1. MgTaPtAu [P4mm, No. 99]: PBEsol volume of the unit cell 65.49 Å³, number of atoms in the cell 4, volume per atom 16.37 Å³
2. CuO [P42/m]: r2SCAN cell volume V 159.8 Å³, number of formula units Z 8
3. V2RuN [P63/mmc]: r2SCAN volume of the conventional unit cell (8 atoms) 88.96 Å³
4. Li2SrTa2Se7 [I4/mmm, No. 139]: PBE unit cell volume (Z = 2) 571.3 Å³
5. DyAs [Fm-3m]: PBE0 unit cell volume (8 atoms) 195.6 Å³, volume per atom 24.45 Å³
6. Ga3PAsSb [Cm, No. 8]: PBE unit cell volume (Z = 4) 591.1 Å³, volume per atom 24.63 Å³
7. half-Heusler YbAuBi: r2SCAN+rVV10 cell volume V (12 atoms) 318.5 Å³, volume per atom 26.54 Å³
8. vanadyl molybdate [P4/nmm, No. 129]: PBE cell volume V 212.5 Å³, number of atoms in the cell 14
9. CdHgC4N4SeS3 [P1, No. 1]: r2SCAN (remark: doubtful: two programs disagree under PBEsol) cell volume (14 atoms) 296.0 Å³, volume per atom 21.14 Å³
10. Cu2NiMnO4 [P2/m, No. 10]: r2SCAN+U volume of the unit cell 86.00 Å³, number of formula units Z 1
11. Rh4AuPb3 [P4/mmm]: BEEF-vdW unit cell volume (Z = 1) 149.9 Å³
12. LaIr3GeSi [P6/mmm, No. 191]: PET-OMat-S (machine-learned potential) unit cell volume (12 atoms) 210.6 Å³, volume per atom 17.55 Å³